Computed values

InAsF$_{6}$ [R-3, #148], F vacancy (V$_\text{F}$), at the chemical potential limit most favorable to the defect / r2SCAN with HSE06 band edges (remark: further charges may be stable) / defect formation energy at the valence band maximum (q = +1) -0.48 eV / defect formation energy at the valence band maximum (q = 0) 0.48 eV / defect formation energy at the valence band maximum (q = -1) 2.30 eV
ZnNaPO$_{4}$ [P2$_{1}$/c, #14], O-site F (F$_\text{O}$), 4e site at (0.42, 0.17, 0.07), most favorable growth conditions for the defect / r2SCAN with HSE06 band edges / defect formation energy at the valence band maximum (q = +1) -2.27 eV / defect formation energy at the valence band maximum (q = 0) 2.47 eV / defect formation energy at the valence band maximum (q = -1) 5.68 eV
Ba2BiInS5 [Cmc21], Ba vacancy, site 4a at 0 0.13 0.37, in the growth that favours it most / r2SCAN+rVV10 with HSE06 band edges (remark: further charges may be stable) / defect formation energy at the valence band maximum (q = +4) 1.17 eV / defect formation energy at the valence band maximum (q = +2) 0.64 eV / defect formation energy at the valence band maximum (q = +1) 2.23 eV / defect formation energy at the valence band maximum (q = 0) 2.04 eV / defect formation energy at the valence band maximum (q = -2) 3.34 eV
LaSrAsSe [R3m, #160], La-site Zr (Zr$_\text{La}$), at the chemical potential limit most favorable to the defect / r2SCAN+rVV10 with HSE06 band edges / defect formation energy at the valence band maximum (q = +1) -0.21 eV / defect formation energy at the valence band maximum (q = 0) 1.14 eV
ordered CuAlSe$_{0.5}$S$_{1.5}$ [C2, #5], Cu-on-Al antisite (Cu$_\text{Al}$), at the chemical potential limit most favorable to the defect / r2SCAN with HSE06 band edges / defect formation energy at the valence band maximum (q = -2) 3.33 eV
Ga$_{2}$CuAsSe$_{2}$ [I-4m2, #119], Ga vacancy (V$_\text{Ga}$), at the chemical potential limit most favorable to the defect / r2SCAN with HSE06 band edges (remark: further charges may be stable) / defect formation energy at the valence band maximum (q = -1) 2.90 eV / defect formation energy at the valence band maximum (q = -2) 3.13 eV / defect formation energy at the valence band maximum (q = -3) 3.72 eV
Na3BP2 [P21/c], Mg on Na's site, site 4e at 0.26 0.71 0.18, in the growth that favours it most / r2SCAN with HSE06 band edges (remark: further charges may be stable) / defect formation energy at the valence band maximum (q = +1) -0.32 eV / defect formation energy at the valence band maximum (q = -1) 4.40 eV
BaSm2PtO5 [P4/mbm], K on Ba's site, in the growth that favours it most / r2SCAN with HSE06 band edges (remark: further charges may be stable) / defect formation energy at the valence band maximum (q = -1) 1.14 eV
CuAgGeSe$_{3}$ [Cc, #9], Cu-on-Ge antisite (Cu$_\text{Ge}$), at the chemical potential limit most favorable to the defect / r2SCAN with HSE06 band edges (remark: further charges may be stable) / defect formation energy at the valence band maximum (q = -1) 1.25 eV / defect formation energy at the valence band maximum (q = -2) 2.14 eV
AgTmSe$_{2}$ [P2$_{1}$2$_{1}$2$_{1}$, #19], Se-site Br (Br$_\text{Se}$), lattice site 4a (0.23 0.58 0.73), growth environment most favourable for its incorporation / r2SCAN with HSE06 band edges / defect formation energy at the valence band maximum (q = +1) -0.06 eV / defect formation energy at the valence band maximum (q = 0) 1.95 eV / defect formation energy at the valence band maximum (q = -1) 4.40 eV
TlHCO$_{2}$ [Pnna, #52], Tl-site K (K$_\text{Tl}$), in equilibrium with the host's decomposition products / r2SCAN with HSE06 band edges (remark: further charges may be stable) / defect formation energy at the valence band maximum (q = 0) 0.37 eV
AlSr$_{2}$GeP [P2$_{1}$/m, #11], Al vacancy (V$_\text{Al}$), at the chemical potential limit most favorable to the defect / r2SCAN+rVV10 with HSE06 band edges / defect formation energy at the valence band maximum (q = +2) 1.12 eV / defect formation energy at the valence band maximum (q = +1) 0.92 eV / defect formation energy at the valence band maximum (q = 0) 1.58 eV / defect formation energy at the valence band maximum (q = -1) 2.52 eV